Computed values

Within GGA-PBEsol, Ga5In3NAs7 (P1) is found to have a cell volume V (16 atoms) of 336.4 Å³. MgScCo2Ni2 intermetallic (Imm2) was studied in r²SCAN+rVV10, where its unit cell volume equals 158.8 Å³ and its number of formula units Z equals 2. Within r²SCAN, HfTiSi (hafnium titanium silicide) (P-62m) is found to have a unit cell volume (9 atoms) of 154.0 Å³ and a volume per atom of 17.11 Å³. Within HSE03, Al3BN2P2 (Cm) is found to have a cell volume V (16 atoms) of 208.9 Å³ and a volume per atom of 13.05 Å³. CuInS2 (R3m) was studied in GGA-PBE, where its cell volume V (hexagonal axes) equals 244.6 Å³, its number of atoms in the cell equals 12 and its volume per atom equals 20.38 Å³. CdFeO2 (Pmmm) was studied in MACE-MPA-0 (machine-learned potential) (remark: doubtful), where its conventional cell volume (4 atoms) equals 49.27 Å³. HfNb2Zr3GeSi2 (Amm2) was studied in PET-MAD-S 1.6 (machine-learned potential), where its cell volume (Z = 2) equals 336.5 Å³ and its volume per atom equals 18.70 Å³. wurtzite LiI was studied in MACE-MPA-0+D3(BJ) (machine-learned potential), where its volume of the conventional unit cell (Z = 2) equals 123.5 Å³. SrMgSb (I4/mmm) was studied in LDA, where its unit cell volume (Z = 4) equals 336.4 Å³. Y2SbO2 (I4/mmm) was studied in GGA-PBEsol, where its unit cell volume equals 190.6 Å³ and its number of atoms in the cell equals 10. Within MACE-MPA-0 (machine-learned potential), Ta2Li16P8O (R-3) is found to have a cell volume (hexagonal axes) of 1288 Å³ and a number of formula units Z of 3. chalcopyrite CdSiAs2 was studied in r²SCAN, where its volume of the conventional unit cell equals 383.5 Å³, its number of formula units Z equals 4 and its volume per atom equals 23.97 Å³. Within r²SCAN+rVV10, C22H18 (P-1) is found to have a conventional cell volume (Z = 2) of 708.8 Å³. Within GGA-PBEsol, SnHgS2 (tin mercury sulfide) (C2) is found to have a unit-cell volume (8 atoms) of 189.7 Å³. Ti3Pb intermetallic (Pm-3n) was studied in r²SCAN (remark: doubtful: the cells may be in different spin or electronic states, so their differences needn't come from the stated change), where its unit cell volume (Z = 2) equals 150.6 Å³. Within LDA, Al2BP3 (Imm2) is found to have a cell volume (Z = 2) of 204.1 Å³. Within GGA-PBEsol, NbP2 (Immm) is found to have a unit-cell volume (Z = 4) of 190.0 Å³. Within r²SCAN+rVV10, C4P2F12 (P-1) is found to have a unit-cell volume of 231.8 Å³, a number of formula units Z of 1 and a volume per atom of 12.88 Å³. Within GGA-PBEsol, Au3Ge2 (gold germanide) (P-1) is found to have a volume of the conventional unit cell (10 atoms) of 184.3 Å³ and a volume per atom of 18.43 Å³. PbTe2 (Pnnm) was studied in GGA-PBEsol, where its volume of the conventional unit cell (6 atoms) equals 227.3 Å³ and its volume per atom equals 37.88 Å³. Mg3SSeTe (P3m1) was studied in GGA-PBEsol, where its unit cell volume equals 162.4 Å³ and its number of atoms in the cell equals 6. Within MACE-MPA-0 (machine-learned potential), Sc2Cu3In2 (R-3m) is found to have a volume of the conventional unit cell (hexagonal axes, 21 atoms) of 389.2 Å³. Na4Yb2SiP4 (Cc) was studied in r²SCAN, where its unit-cell volume (44 atoms) equals 976.8 Å³. AlCuGe2N4 (Pc) was studied in r²SCAN, where its unit cell volume equals 174.7 Å³ and its number of atoms in the cell equals 16. YIr2In5 intermetallic (Immm) was studied in r²SCAN, where its unit cell volume equals 347.4 Å³ and its number of formula units Z equals 2. CaLa3Bi2 intermetallic (Immm) was studied in r²SCAN, where its volume of the conventional unit cell (Z = 2) equals 412.9 Å³. Within PET-OMat-S (machine-learned potential), VRu (Imma) is found to have a unit-cell volume (8 atoms) of 108.5 Å³. Pd3ZnIn2 intermetallic (P-3m1) was studied in GGA-PBEsol, where its unit cell volume equals 96.30 Å³ and its number of formula units Z equals 1. Within r²SCAN, As (Im-3m) is found to have a cell volume V (2 atoms) of 37.60 Å³. Within PET-OMat-S (machine-learned potential), L12 MgPt3 is found to have a unit cell volume (Z = 1) of 62.05 Å³. Within r²SCAN, Th2SbN2 (I4/mmm) is found to have a volume of the conventional unit cell of 228.1 Å³ and a number of formula units Z of 2. Within PET-OMAD-S (machine-learned potential), MgP2O6 (P-31m) is found to have a cell volume V of 78.61 Å³, a number of atoms in the cell of 9 and a volume per atom of 8.735 Å³.